Crystal & Space group & Functional & Remark & Result \\
\hline
BiZnBaF & P4/nmm & r2SCAN+rVV10 & - & cell volume (8 atoms) 196.5 Å³; volume per atom 24.56 Å³ \\
Fe2Co3NiGaSi & Pmn21 & DFT (r2SCAN) & - & cell volume (Z = 2) 181.6 Å³ \\
B$_{3}$AlNAs$_{2}$P & Amm2 & MACE-MPA-0 (machine-learned potential) & - & cell volume (16 atoms) 205.6 Å³ \\
AlCs$_{2}$H$_{5}$ & P4/mmm & mBEEF & - & cell volume 169.4 Å³; number of atoms in the cell 8; volume per atom 21.18 Å³ \\
TaMoN2 & P-6m2 & DFT (LDA) & - & cell volume 79.55 Å³; number of atoms in the cell 8 \\
TiNbCN & R3m & PET-MAD-S 1.6 (machine-learned potential) & - & cell volume (hexagonal axes) 126.2 Å³; number of atoms in the cell 12; volume per atom 10.51 Å³ \\
NaCl & - & DFT (r2SCAN) & - & cell volume 177.4 Å³; number of atoms in the cell 8 \\
KAsSeS & Cm & rev-vdW-DF2 & - & cell volume 224.6 Å³; number of atoms in the cell 8 \\
PdSeS & P2$_{1}$/c & vdW-DF3-opt2 & - & cell volume 243.8 Å³; number of formula units Z 4 \\
Ge9Si & R3m & PET-OMAD-S (machine-learned potential) & - & cell volume (hexagonal axes) 673.9 Å³; number of formula units Z 3; volume per atom 22.46 Å³ \\
Fe$_{15}$InC$_{16}$O$_{48}$ & P$\bar{1}$ & r2SCAN+U & - & cell volume (80 atoms) 796.8 Å³ \\
Pd4GeSi & Pmc21 & SevenNet-l3i5 (machine-learned potential) & - & cell volume 180.4 Å³; number of formula units Z 2; volume per atom 15.04 Å³ \\
La3Sc & Pm-3m & DFT (r2SCAN) & - & cell volume (4 atoms) 135.2 Å³ \\
Ga$_{3}$N$_{2}$As & R3 & DFT (PBEsol) & - & cell volume (hexagonal axes, 36 atoms) 527.3 Å³ \\
Mg6SeSTe4 & C2/m & DFT (PBEsol) & - & cell volume 560.5 Å³; number of formula units Z 2 \\
PdCuSn2 & P-3m1 & DFT (PBEsol) & - & cell volume 76.03 Å³; number of atoms in the cell 4; volume per atom 19.01 Å³ \\
GaSc$_{4}$Y$_{3}$N$_{8}$ & Pm & DFT (PBE) & - & cell volume (16 atoms) 202.6 Å³ \\
SnGe$_{3}$ & P$\bar{6}$m2 & MACE-MPA-0 (machine-learned potential) & - & cell volume 209.3 Å³; number of formula units Z 2; volume per atom 26.17 Å³ \\
ordered PbS$_{0.2}$Se$_{0.8}$ & R3m & PET-OMat-S (machine-learned potential) & doubtful: it relaxed to a cell whose proportions differ from the given one's by over 8% & cell volume (hexagonal axes) 1160 Å³; number of atoms in the cell 30 \\
orthorhombic TaBiO$_{4}$ & - & hybrid DFT (HSE06) & - & cell volume 333.4 Å³; number of atoms in the cell 24 \\
AlGaB$_{2}$N$_{4}$ & Amm2 & DFT (r2SCAN) & - & cell volume 131.9 Å³; number of formula units Z 2; volume per atom 8.246 Å³ \\
AlNbF$_{3}$ & Pm$\bar{3}$m & DFT (r2SCAN) & - & cell volume 77.27 Å³; number of atoms in the cell 5 \\
Ti$_{2}$Ba$_{3}$O$_{7}$ & Imm2 & rigid-ion Morse (force field) & doubtful & cell volume 342.7 Å³; number of atoms in the cell 24 \\
Ru$_{6}$Pd & R$\bar{3}$m & GFN1-xTB (tight binding) & - & cell volume (hexagonal axes) 302.8 Å³; number of formula units Z 3 \\
Co$_{2}$Fe$_{2}$Mn & Fmmm & DFT (r2SCAN) & - & cell volume (Z = 4) 239.8 Å³ \\
Ag$_{3}$RhTiHf & P4mm & BLYP & - & cell volume 110.5 Å³; number of atoms in the cell 6 \\
CaY2S4 & Pnma & DFT (r2SCAN) & - & cell volume (28 atoms) 665.3 Å³; volume per atom 23.76 Å³ \\
Ag2CuO(SeO3) & P-1 & r2SCAN+rVV10 & - & cell volume 1061 Å³; number of atoms in the cell 80 \\
Li$_{2}$Te & P6$_{3}$/mmc & DFT (r2SCAN) & - & cell volume 138.4 Å³; number of formula units Z 2 \\
R8 Si & R$\bar{3}$ & GFN1-xTB (tight binding) & - & cell volume (hexagonal axes) 477.3 Å³; number of atoms in the cell 24; volume per atom 19.89 Å³ \\
AgIn$_{2}$Au$_{3}$ & C2/m & PET-OMAD-S (machine-learned potential) & doubtful: it relaxed to a cell whose proportions differ from the given one's by over 8% & cell volume (Z = 2) 225.3 Å³; volume per atom 18.78 Å³ \\
HfBa$_{2}$Se$_{4}$ & I4/mmm & DFT (r2SCAN) & - & cell volume 437.6 Å³; number of atoms in the cell 14 \\